crystal	space group	functional	result
Zr6NiIr5	Immm	DFT-r2SCAN	energy above the ground-state hull 99 meV per atom; energy of cohesion 6.99 eV per atom; DOS at the Fermi level 0.63 per eV per atom; band-structure Sommerfeld coefficient γ_band 17.8 mJ/(mol K²); mass per unit volume 12.32 g/cm³; formation enthalpy with spin-orbit coupling -0.785 eV per atom
La2AsICl	P3m1	r2SCAN+rVV10	energy above the ground-state hull 7 meV per atom; energy of cohesion 4.92 eV per atom; DOS at the Fermi level 0.35 per eV per atom; band-structure Sommerfeld coefficient γ_band 4.10 mJ/(mol K²); mass per unit volume 5.21 g/cm³; formation enthalpy with spin-orbit coupling -2.055 eV per atom
Sr3Pt2P3	Cmcm	DFT-r2SCAN	energy above the ground-state hull 72 meV per atom; energy of cohesion 4.55 eV per atom; DOS at the Fermi level 0.28 per eV per atom; band-structure Sommerfeld coefficient γ_band 5.36 mJ/(mol K²); mass per unit volume 6.82 g/cm³; formation enthalpy with spin-orbit coupling -1.171 eV per atom
Lu2OsB6	Pbam	DFT-r2SCAN	energy above the ground-state hull 0.0 meV per atom; energy of cohesion 6.77 eV per atom; DOS at the Fermi level 0.07 per eV per atom; band-structure Sommerfeld coefficient γ_band 1.53 mJ/(mol K²); mass per unit volume 10.97 g/cm³; formation enthalpy with spin-orbit coupling -0.773 eV per atom
cuprous hexafluoroantimonate (CuSbF6)	Fm-3m	DFT-r2SCAN	energy above the ground-state hull 62 meV per atom; energy of cohesion 3.64 eV per atom; DOS at the Fermi level 0.18 per eV per atom; band-structure Sommerfeld coefficient γ_band 3.36 mJ/(mol K²); mass per unit volume 3.79 g/cm³; formation enthalpy with spin-orbit coupling -2.171 eV per atom
YMgGa3	I-4m2	DFT-r2SCAN	energy above the ground-state hull 69 meV per atom; energy of cohesion 3.33 eV per atom; DOS at the Fermi level 0.48 per eV per atom; band-structure Sommerfeld coefficient γ_band 5.65 mJ/(mol K²); mass per unit volume 5.43 g/cm³
Ca8Au2Sn	C2/m	DFT-r2SCAN	energy above the ground-state hull 73 meV per atom; energy of cohesion 2.93 eV per atom; DOS at the Fermi level 0.51 per eV per atom; band-structure Sommerfeld coefficient γ_band 13.2 mJ/(mol K²); mass per unit volume 3.94 g/cm³; formation enthalpy with spin-orbit coupling -0.513 eV per atom
Y3Ru2Pd	P4/mmm	DFT-r2SCAN	energy above the ground-state hull 2 meV per atom; energy of cohesion 5.39 eV per atom; DOS at the Fermi level 0.38 per eV per atom; band-structure Sommerfeld coefficient γ_band 5.40 mJ/(mol K²); mass per unit volume 7.92 g/cm³